crystal; space group; theory; result
CeLi2PN; I4/mcm; DFT (r2SCAN); "EFG tensor eigenvalue V_zz for N -1.61 ×10²¹ V/m²; N quadrupolar asymmetry parameter η_Q 0.00; magnitude of the N quadrupole coupling constant 0.797 MHz; highest-frequency N NQR line 0.598 MHz"
Na2K3RbI6; C2/m; r²SCAN+rVV10; "EFG tensor eigenvalue V_zz for Rb -1.46 ×10²¹ V/m²; Rb quadrupolar asymmetry parameter η_Q 0.44; magnitude of the Rb quadrupole coupling constant 4.70 MHz; highest-frequency Rb NQR line 2.43 MHz; EFG tensor eigenvalue V_zz for Na 0.097 ×10²¹ V/m²; Na quadrupolar asymmetry parameter η_Q 0.63"
Cu3BrF4; P-1; r²SCAN+U; "EFG tensor eigenvalue V_zz for Br -11.4 ×10²¹ V/m²; Br quadrupolar asymmetry parameter η_Q 0.83; magnitude of the Br quadrupole coupling constant 84.8 MHz; highest-frequency Br NQR line 47.0 MHz"
Tl2OHBr; P21/m; r²SCAN+rVV10; "EFG tensor eigenvalue V_zz for O 11.1 ×10²¹ V/m²; O quadrupolar asymmetry parameter η_Q 0.13; magnitude of the O quadrupole coupling constant 6.87 MHz; highest-frequency O NQR line 2.06 MHz; EFG tensor eigenvalue V_zz for H 4.23 ×10²¹ V/m²; H quadrupolar asymmetry parameter η_Q 0.00"